crystal & space group & theory & calculated absorption onset offset E_onset − E_g [eV] & 589 nm birefringence & optical constant n at 589 nm \\
\hline
CdAl4As4Se & R3m & an independent-particle absorption spectrum (r²SCAN+rVV10, shifted to HSE06's gap) & 0.32 & 0.066 & 3.05 \\